First-principles data

formula; theory; valence offset (film less substrate) [eV]; conduction offset (film less substrate) [eV]
monoclinic Nb2O5(100) on top of cubic MgAl2O4(111); r2SCAN+rVV10 with HSE06 band edges; -0.40; -3.56